First-principles data

Within r²SCAN+U, cobalt pyroborate (P$\bar{1}$) is found to have a mass-specific isochoric heat capacity at 298 K of 0.649 J/g·K. Within DFT (r2SCAN), TaW (P4/nmm) is found to have an ε″ (interband, 0.5 eV) of 14, an ε″ (interband, 0.75 eV) of 17, an ε″ (interband, 1 eV) of 26, an ε″ (interband, 1.25 eV) of 24, an ε″ (interband, 1.5 eV) of 21 and an ε″ (interband, 2 eV) of 21. C$_{15}$H$_{20}$BrNO$_3$ (P2$_1$) was studied in r²SCAN+rVV10 shifted to the HSE06 gap, where its long-wavelength index of refraction equals 1.68, its electronic contribution to the dielectric constant equals 2.83, its RI at 589 nm equals 1.71, its optical anisotropy Δn in the long-wavelength limit equals 0.206, its birefringence Δn at 589 nm equals 0.230 and its ν$_d$ equals 33. Hf$_2$CrRh (P4/mmm) was studied in DFT (r2SCAN), where its Hf 5d contribution to N(E$_F$) in states per eV per Hf atom equals 0.37, its Cr 3d contribution to N(E$_F$) in states per eV per Cr atom equals 0.73 and its Rh 4d contribution to N(E$_F$) in states per eV per Rh atom equals 0.26. Pt2AuSi4 (R-3m) was studied in DFT (r2SCAN), where its calculated E$_g$^SOC equals 0.00 eV. Within DFT (r2SCAN), the (110) surface of MnAl12 (Im-3) (ending in Al over 2 Al) is found to have an average surface stress (f$_{xx}$ + f$_{yy}$)/2 (positive in tension) of 1.1 N/m. Pt$_8$Ga (I4/mmm) was studied in GFN1-xTB (tight binding), where its lowest optical phonon frequency at Γ (imaginary shown as negative) equals 57.34 cm-1. Within r²SCAN+rVV10, Li2UCl6 (P-31c) is found to have a fully spin-polarised energy range at the top of the valence band of 2.26 eV and an onset of opposite-spin states above the bottom of the conduction band of 0.77 eV. Within DFT (r2SCAN), melilite-type Sm$_2$Be$_2$GeO$_7$ is found to have an average on-site harmonic force constant for samarium of 226 N/m, an average on-site harmonic force constant for beryllium of 267 N/m, an average on-site harmonic force constant for germanium of 623 N/m and an average on-site harmonic force constant for oxygen of 256 N/m. Within DFT (PBE), Ba$_2$Co$_4$Cu$_2$As$_5$ (I4/mmm) is found to have a ΔH$_f$ of -0.45 eV atom⁻¹. Within DFT (r2SCAN), MgCoRhGe (F-43m) is found to have a Co 3d contribution to N(E$_F$) in states per eV per Co atom of 0.28, a Rh 4d contribution to N(E$_F$) in states per eV per Rh atom of 0.27, a Ge 4s contribution to N(E$_F$) in states per eV per Ge atom of 0.025 and a Ge 4p contribution to N(E$_F$) in states per eV per Ge atom of 0.20. Within r²SCAN+rVV10, R3m NiS(02-21) on F-43m ZnS(110) (remark: this method failed a lab check: work of separation) is found to have a work per unit area to separate the interface into two free surfaces of 0.62 J/m2.